Simulation summary

* LaSc₃S₆ [P2₁/m]: r2SCAN with spin–orbit coupling (remark: The undoped crystal's own electrons and holes change the coefficient by 10 μV/K or more up to 10¹⁸ per cm³ at 900 K, and the second set's often at heavier doping and lower temperature too. Those values hang on the gap, and on giving electrons and holes the same relaxation time. r2SCAN usually makes a gap too narrow. HSE06 gives these bands a gap of 1.45 eV) undoped Seebeck coefficient at 600 K 106 μV/K, undoped Seebeck coefficient at 900 K 50 μV/K